Computed values

Within LDA, rock-salt RbCl is found to have a unit-cell volume (Z = 4) of 260.0 Å³.
orthorhombic Al₅P₂As₂Sb (space group #44) was studied in r²SCAN, where its unit-cell volume (20 atoms) equals 461.4 Å³.
sigma-Ta₂Al was studied in PET-OMat (a learned potential that was trained on PBE), at its own relaxed structure and not DFT's, where its cell volume (Z = 10) equals 516.6 Å³.
Within HSE06+D3, Be3Se2S (space group C2/m) is found to have a unit cell volume (24 atoms) of 421.7 Å³.